Computed values

N on O's site in Ba3Sc4O9 (R-3m) (site 18h at 0.16 0.84 0.78) was studied in hybrid DFT (HSE06) (remark: further charges may be stable), where its trap level E_t − E_v (2+/+) equals 1.34 eV, its trap depth E_c − E_t (2+/+) equals 3.62 eV, its trap level E_t − E_v (+/-) equals 2.02 eV and its trap depth E_c − E_t (+/-) equals 2.93 eV.

Hf₅Sn₃O (P6₃/mcm, hexagonal) was studied in DFT (r2SCAN), where its average Bader volume per Hf atom equals 15.8 Å^3, its average Bader volume per Sn atom equals 26.8 Å^3 and its average Bader volume per O atom equals 11.7 Å^3.

H interstitial migration in monoclinic ZrO₂ (q=-1) was studied in hybrid DFT (HSE06), where its migration barrier in the (1 0 0) plane equals 1.50 eV.

NaCoPO₄ (P2₁/c, monoclinic) was studied in r2SCAN+U, where its stiffness matrix element C46 equals 0.1 GPa.